DFT results

Task: estimate the r2SCAN+U result for Cs4BiCu6SbF22 [P1].
Answer: density 4.90 g/cm³ and energy above competing phases 27 meV/atom

Task: estimate the r2SCAN+rVV10 result for Pb5GeO8 [P-1].
Answer: density 9.214 g/cm³, mean distance to the nearest neighbour 2.043 Å, lattice constant a 5.229 Å, lattice constant b 5.457 Å, lattice constant c 8.022 Å and mean distance from the Ge site to its 6 nearest neighbours 1.913 Å

Task: estimate the r²SCAN result for RbKAgO4N [Pca21].
Answer: density 3.63 g/cm³, energy above competing phases 65 meV/atom and cohesive energy 3.49 eV/atom

Task: estimate the r2SCAN+rVV10 result for amorphous Si0.43Al0.34Zr0.23O1.544N0.191 (remark: a learned potential made the glass).
Answer: density 3.383 g/cm³, Young's modulus 112.368 GPa, mean coordination of the cations 4.590, mean bond length 1.844 Å and formation energy -2.945 eV/atom

Task: estimate the r2SCAN+rVV10 result for amorphous Al74B12Ti9Ca5 oxide (remark: a learned potential made the glass).
Answer: density 3.075 g/cm³, Young's modulus 125.983 GPa, mean coordination of the cations 4.561, mean bond length 1.829 Å and formation energy -3.146 eV/atom

Task: estimate the r²SCAN result for AlMn4Ti3 [Im-3m].
Answer: density 5.96 g/cm³, cohesive energy 4.03 eV/atom and states at Fermi level 0.79 per eV per atom

Task: estimate the r²SCAN result for CrAs2 [C2/m].
Answer: density 6.75 g/cm³

Task: estimate the r2SCAN+rVV10 result for amorphous Hf54Zr20Y15Si11 oxynitride with 35% N (remark: a learned potential made the glass).
Answer: density 7.59 g/cm³